Calculated properties

formula & space group & method & result \\
\hline
ThNi₃ & No. 166 & r²SCAN+rVV10 & unit cell volume (hexagonal axes, Z = 9) 527.0 Å³ \\
Y₂₄Cu₇CrO₄₈ & No. 2 & r²SCAN+U & volume of the unit cell 1033 Å³; number of formula units Z 1; volume per atom 12.91 Å³ \\